With a learned potential, harmonic, at constant volume, on a structure that the potential relaxed and DFT didn't, we obtain for Pb3ScF9 [R-3] a constant-volume heat capacity C_V at 298 K (MLIP, harmonic approximation) of 291 J/(mol K).
Calculations on AlBW MAB phase with a learned potential, harmonic, at constant volume, on a structure that the potential relaxed and DFT didn't yield a constant-volume heat capacity C_V at 298 K (MLIP, harmonic approximation) of 57.9 J/(mol K).
Calculations on ClH₃Si [Cmc2₁] with a learned potential, harmonic, at constant volume, on a structure that the potential relaxed and DFT didn't yield a constant-volume heat capacity C_V at 298 K (MLIP, harmonic approximation) of 67.0 J/(mol K).
Calculations on GaGeIr₂ [P2₁/m] with a learned potential, harmonic, at constant volume, on a structure that the potential relaxed and DFT didn't yield a constant-volume heat capacity C_V at 298 K (MLIP, harmonic approximation) of 93.6 J/(mol K).
With a learned potential, harmonic, at constant volume, on a structure that the potential relaxed and DFT didn't, we obtain for H₂NiTa₂ [I4̄] (element: H) a constant-volume heat capacity C_V at 298 K (MLIP, harmonic approximation) of 76.5 J/(mol K).
With a learned potential, harmonic, at constant volume, on a structure that the potential relaxed and DFT didn't, we obtain for Cl₃K₂Tl [C2/m] a constant-volume heat capacity C_V at 298 K (MLIP, harmonic approximation) of 145.8 J/(mol K).
With a learned potential, harmonic, at constant volume, on a structure that the potential relaxed and DFT didn't, we obtain for BaHSbSn [R3m] (element: Ba) a constant-volume heat capacity C_V at 298 K (MLIP, harmonic approximation) of 84.0 J/(mol K).
With a learned potential, harmonic, at constant volume, on a structure that the potential relaxed and DFT didn't, we obtain for RbTe₄Y [P4/nbm] (element: Rb) a constant-volume heat capacity C_V at 298 K (MLIP, harmonic approximation) of 146.4 J/(mol K).
With a learned potential, harmonic, at constant volume, on a structure that the potential relaxed and DFT didn't, we obtain for Cu3SbS4 [Pmn21] (element: Cu) a constant-volume heat capacity C_V at 298 K (MLIP, harmonic approximation) of 181.6 J/(mol K).
With PET-MAD, harmonic, at constant volume, on a structure that the potential relaxed and DFT didn't, we obtain for BiPoTh [P4/nmm] a constant-volume heat capacity C_V at 298 K (MLIP, harmonic approximation) of 73.8 J/(mol K).
With a learned potential, harmonic, at constant volume, on a structure that the potential relaxed and DFT didn't, we obtain for Ca₂H₃O₆Ta [P6₃cm] a constant-volume heat capacity C_V at 298 K (MLIP, harmonic approximation) of 188 J/(mol K).
Calculations on RbTlP2Se6 [Imm2] (element: Tl) with a learned potential, harmonic, at constant volume, on a structure that the potential relaxed and DFT didn't yield a constant-volume heat capacity C_V at 298 K (MLIP, harmonic approximation) of 230 J/(mol K).